Formula; Space group; Functional; Result
Ti₂MgBi₂PbO₉; P1; HSE; "volume of the unit cell 205.5 Å³; number of formula units Z 1; volume per atom 13.70 Å³"
LaRhSiN; P4/nmm; GGA-PBEsol; cell volume (8 atoms) 128.7 Å³
CaAc3; Pm-3m; GGA-PBE; "volume of the conventional unit cell 176.5 Å³; number of atoms in the cell 4"
CuMgNaF₆; P312; GGA-PBEsol; "cell volume 113.0 Å³; number of atoms in the cell 9; volume per atom 12.55 Å³"